First-principles data

DFT-PBE predicts that ScCo<sub>2</sub>Si<sub>2</sub> (No. 139) has a volume of the unit cell (Z = 2) of 136.6 Å³.

BEEF-vdW predicts that NaZnSO4F (C2/c) has a conventional cell volume (32 atoms) of 393.1 Å³.

DFT-r2SCAN gives Na2Ag2Al (Immm) a cell volume V (10 atoms) of 230.3 Å³ and a volume per atom of 23.03 Å³.

DFT-r2SCAN predicts that CuAgCdSiSe<sub>2</sub>Te<sub>2</sub> (No. 5) has a conventional cell volume of 428.1 Å³ and a number of formula units Z of 2.

PET-OMat-S (machine-learned potential) predicts that BaMnPb<sub>2</sub> (No. 139) has a volume of the unit cell of 540.8 Å³ and a number of atoms in the cell of 16.

DFT-PBEsol gives CdHg<sub>4</sub>SeTe<sub>4</sub> (No. 1) a unit cell volume of 333.1 Å³, a number of formula units Z of 1 and a volume per atom of 33.31 Å³.

DFT-r2SCAN predicts that Zr<sub>4</sub>AuGa (No. 124) has a cell volume V of 249.5 Å³ and a number of atoms in the cell of 12.

OFR2 gives BaCu<sub>2</sub>BP (No. 107) a unit cell volume of 172.9 Å³ and a number of formula units Z of 2.

DFT-r2SCAN predicts that BVO (No. 9) has a unit-cell volume of 308.6 Å³, a number of formula units Z of 4 and a volume per atom of 12.86 Å³.

r2SCAN+rVV10 predicts that In8WSSe6 (P3m1) has a unit cell volume (16 atoms) of 447.6 Å³.

r2SCAN+D3(BJ) gives LaZnPO (No. 166) a unit cell volume (hexagonal axes, 24 atoms) of 437.3 Å³.

PET-MAD-S 1.6 (machine-learned potential) gives SrYAu<sub>2</sub>Zn<sub>2</sub> (No. 12) a cell volume of 272.8 Å³ and a number of formula units Z of 2.

MACE-MPA-0 (machine-learned potential) gives Sr5Se4Te (I4/m) a unit cell volume (20 atoms) of 650.9 Å³.

DFT (LDA) predicts that InBiS<sub>2</sub> (No. 8) has a conventional cell volume of 200.3 Å³, a number of formula units Z of 2 and a volume per atom of 25.04 Å³.

DFT-HSE06 gives LaOs<sub>2</sub>Ga<sub>2</sub>C (No. 123) a unit cell volume of 96.44 Å³, a number of atoms in the cell of 6 and a volume per atom of 16.07 Å³.

DFT (LDA) gives Co2NiSn6 (P-3m1) a unit cell volume (9 atoms) of 169.6 Å³.

MS1 gives InGa<sub>2</sub>BAs<sub>4</sub> (No. 8) a unit cell volume of 348.1 Å³ and a number of formula units Z of 2.

DFT-r2SCAN gives Co3Zn2Sn (P-3m1) a unit cell volume of 75.26 Å³ and a number of atoms in the cell of 6.

BLYP predicts that Be<sub>4</sub>Se<sub>3</sub>S (No. 215) has a unit-cell volume of 137.8 Å³ and a number of atoms in the cell of 8.

DFT-PBE gives CuAl<sub>3</sub>O<sub>6</sub> (No. 146) a cell volume (hexagonal axes, 30 atoms) of 271.8 Å³.

PET-MAD-S 1.6 (machine-learned potential) predicts that Sn<sub>2</sub>Ge<sub>3</sub>Si (No. 8) has a unit-cell volume of 313.4 Å³, a number of formula units Z of 2 and a volume per atom of 26.12 Å³.

MACE-MPA-0 (machine-learned potential) gives YGaAl<sub>2</sub>N<sub>4</sub> (No. 47) a volume of the conventional unit cell of 84.80 Å³ and a number of atoms in the cell of 8.

HSEsol predicts that HgInPSe (No. 160) has a cell volume (hexagonal axes) of 317.5 Å³ and a number of formula units Z of 3.

r2SCAN+rVV10 predicts that KCrS<sub>3</sub> (No. 71) has a volume of the unit cell (Z = 4) of 493.0 Å³ and a volume per atom of 24.65 Å³.